We ran DFT-r2SCAN on BaSnF6 [R-3] and found that its heat of formation is -3.37 eV per atom.

When La3Bi2Se [P-3m1] is calculated with r²SCAN+rVV10, the G is 33.3 GPa, the Young's modulus (Y) is 84.1 GPa, the Poisson ratio (ν) is 0.26, the theoretical density is 7.55 g/cm3, the incompressibility K is 59.3 GPa and the universal anisotropy index (5G_V/G_R + K_V/K_R − 6) is 1.8.

When Fe9Ti3O16 [P-1] is calculated with r²SCAN+U shifted to the HSE06 gap, the theoretical absorption onset relative to the band gap is 0.36 eV, the absorption threshold for vertical transitions at α = 10 μm⁻¹ is 2.60 eV, the α at 589 nm (direct transitions only) is 3.4 per μm and the ideal PCE at 0.5 μm absorber thickness (direct transitions only) is 20.6 %.

We ran DFT-HSE06 on the (10-1) surface of C4H7N8NaO3 [P-1] (ending in 2 N over Na, from the bulk band edges) and found that its CBM depth below vacuum is 2.45 eV.

We ran r²SCAN+rVV10 on Fm-3m Pt(100) on P4/mmm TiAl(110), fit 3 and found that its W_sep is 6.38 J/m2, its minimum interfacial distance is 2.58 Å and its work function difference (film minus the substrate) is 1.59 eV.

When Mo6SbS8 [R-3] is calculated with DFT-r2SCAN, the N(E_F) with SOC is 0.45 per eV per atom.

We ran DFT-r2SCAN on SrAg2As2O7 [P1] and found that its atomic volume is 14.9 Å3/atom.

When O [C2/m] (pressurized to 1.5 GPa) is calculated with TASK (remark: doubtful), the hole effective mass m_h* harmonically averaged over directions is 1.847 m_0.

We ran DFT-r2SCAN on a-Si21.8Ta8.7Al3O59.1N7.3 (remark: a learned potential made the glass) and found that its formation energy E_f is -2.685 eV per atom.

When the (001) surface of YZr5In6 [Immm] (6.7 Å film) is calculated with optPBE-vdW, the N(E) within ~0.2 eV of E_F is 1.342 states/eV per atom.

We ran DFT-r2SCAN on Ru2ZnSi [Fm-3m] and found that its volume-normalised absorption cross-section of a small spherical particle in water over 400–700 nm is 21 μm²/μm³ and its volume-normalised absorption cross-section of a small spherical particle in water over 700–1350 nm is 4.0 μm²/μm³.

We ran r²SCAN shifted to the HSE06 gap on AmSbO4 [P21/c] and found that its theoretical absorption onset relative to the band gap is 0.07 eV, its absorption threshold for vertical transitions at α = 10 μm⁻¹ is 5.09 eV, its α at 589 nm (direct transitions only) is 0.00 per μm and its ideal PCE at 0.5 μm absorber thickness (direct transitions only) is 14.2 %.